Computed values

Heusler AlHfPd2 / PBE+D3 / unit cell volume 257.4 Å³ / number of formula units Z 4
AsS2 (P-3m1) / rev-vdW-DF2 / volume of the unit cell (Z = 1) 60.47 Å³
Hf3BaN4 (R-3m) / r²SCAN / conventional cell volume (hexagonal axes, 24 atoms) 324.0 Å³
In2Au3Ag3 (Pmm2) / PBEsol / cell volume V (8 atoms) 145.0 Å³
GeS (P-6m2) / MACE-MPA-0 (machine-learned potential) / volume of the unit cell (2 atoms) 40.97 Å³
CaLa2In2 (P4/mbm) / r²SCAN / unit cell volume 338.0 Å³ / number of formula units Z 2
TaHfGe (I4/mmm) / PBE / volume of the unit cell (Z = 4) 222.1 Å³
C2H7N3S2 (P-1) / r2SCAN+rVV10 / conventional cell volume 268.1 Å³ / number of atoms in the cell 28
Sm2Co2Pd (Pmc21) / PBE / unit-cell volume 192.5 Å³ / number of formula units Z 2
TaCoB2 (Pnma) / r²SCAN / unit-cell volume 150.6 Å³ / number of atoms in the cell 16 / volume per atom 9.410 Å³
Ti2O3 (R3m) / PBEsol / unit cell volume (hexagonal axes) 160.9 Å³ / number of formula units Z 3
HgMg2 (I4/mmm) / r²SCAN / conventional cell volume (6 atoms) 124.6 Å³